We ran r2SCAN on Na₂ZnGe (space group Cmcm, No. 63) and found that its unit-cell volume is 365.1 Å³ and its number of formula units Z is 4.

We ran PET-OMat-S (machine-learned potential) on Na₂TiMoO₆ (space group Pmm2, No. 25) and found that its unit-cell volume is 122.0 Å³ and its number of formula units Z is 1.

We ran PBEsol on Mo2RhCo (space group Pmmm) and found that its unit-cell volume (Z = 1) is 53.70 Å³.

When CoRh₃O₆ (space group C2/m, No. 12) is calculated with r²SCAN+U, the unit-cell volume (Z = 2) is 230.8 Å³.

We ran PET-OMAD-S (machine-learned potential) on Sc₄As₃S (space group Cmmm, No. 65) and found that its unit-cell volume is 306.9 Å³, its number of formula units Z is 2 and its volume per atom is 19.18 Å³.

When YSc₃Pd₄ (space group P4/mmm, No. 123) is calculated with r2SCAN, the unit-cell volume (Z = 1) is 150.2 Å³.

When PtPdSi₂ (space group Pmn2₁, No. 31) is calculated with AM05, the unit-cell volume (Z = 2) is 117.2 Å³ and the volume per atom is 14.64 Å³.

We ran PET-OMat-S (machine-learned potential) on half-Heusler LaPtBi (space group F-43m) and found that its unit-cell volume is 338.5 Å³, its number of atoms in the cell is 12 and its volume per atom is 28.21 Å³.

When TiTaMnNi (space group F-43m, No. 216) is calculated with rev-vdW-DF2, the unit-cell volume (16 atoms) is 218.8 Å³.

When beta-tridymite SiO₂ is calculated with HSE06, the unit-cell volume (Z = 4) is 202.3 Å³.

We ran AM05 on CO₂ (space group P6₂22, No. 180) and found that its unit-cell volume (9 atoms) is 73.01 Å³.

When NaPbCoH₆ (space group Cm, No. 8) is calculated with MACE-MPA-0 (machine-learned potential) (remark: doubtful: it relaxed to a cell whose proportions differ from the given one's by over 8%), the unit-cell volume is 226.1 Å³ and the number of formula units Z is 2.

When RbTh₂P₃ (space group P-3m1, No. 164) is calculated with HSEsol, the unit-cell volume (6 atoms) is 173.1 Å³ and the volume per atom is 28.85 Å³.

We ran HSE06 on β-Ag2Te (space group P21/c) and found that its unit-cell volume is 280.3 Å³, its number of formula units Z is 4 and its volume per atom is 23.36 Å³.

When SrSnSe₂ (space group P4/mmm, No. 123) is calculated with r2SCAN, the unit-cell volume is 116.6 Å³ and the number of atoms in the cell is 4.

When WV₃Si₂Ge₂ (space group Pm, No. 6) is calculated with r2SCAN, the unit-cell volume is 112.6 Å³ and the number of atoms in the cell is 8.

We ran r2SCAN on Gd3InO6 (space group Ia-3) and found that its unit-cell volume (Z = 8) is 1209 Å³.

When InN is calculated with PET-OMat-S (machine-learned potential), the unit-cell volume (4 atoms) is 64.35 Å³.

When Pb4Cd2O4BrCl3 (space group P1) is calculated with rVV10, the unit-cell volume is 316.1 Å³ and the number of formula units Z is 1.

We ran MS-B86bl on palmierite-type Sr₃V₂O₈ and found that its unit-cell volume (hexagonal axes) is 576.1 Å³ and its number of atoms in the cell is 39.

We ran r²SCAN+rVV10 on BaIrNiGa (space group R3m) and found that its unit-cell volume (hexagonal axes) is 262.7 Å³ and its number of atoms in the cell is 12.

When double perovskite Cs₂CuBiCl₆ (space group Fm-3m, No. 225) is calculated with rev-vdW-DF2, the unit-cell volume is 1171 Å³ and the number of atoms in the cell is 40.

When TiVN₂ (space group P6₃/mmc, No. 194) is calculated with r2SCAN, the unit-cell volume is 72.96 Å³, the number of atoms in the cell is 8 and the volume per atom is 9.120 Å³.

We ran PET-OMAD-S (machine-learned potential) on Na₂TlCl₅ (space group I4mm, No. 107) and found that its unit-cell volume (16 atoms) is 626.4 Å³ and its volume per atom is 39.15 Å³.

When HfZr₂Al (space group I4/mmm, No. 139) is calculated with optB88-vdW, the unit-cell volume is 169.0 Å³ and the number of formula units Z is 2.

We ran r2SCAN on Zr₃Fe₂Si₃ (space group Cmcm, No. 63) and found that its unit-cell volume (Z = 4) is 511.7 Å³.

When KLaRuSi (space group P4/nmm, No. 129) is calculated with r²SCAN+rVV10, the unit-cell volume (8 atoms) is 267.9 Å³.

We ran PBEsol on Ca₃Mg₂Au₂P₄ (space group P-3m1, No. 164) and found that its unit-cell volume is 227.7 Å³ and its number of atoms in the cell is 11.

We ran PBEsol on LaAsTe (space group Pnma) and found that its unit-cell volume (12 atoms) is 329.6 Å³.

We ran PBEsol on Y₃IrO (space group Cmcm, No. 63) and found that its unit-cell volume is 392.9 Å³ and its number of atoms in the cell is 20.

We ran LDA+U on RhTeBr (space group R3m, No. 160) and found that its unit-cell volume (hexagonal axes) is 215.1 Å³ and its number of formula units Z is 3.

We ran r2SCAN on Mg3Rh2Pd (space group Cmmm) and found that its unit-cell volume is 179.9 Å³ and its number of formula units Z is 2.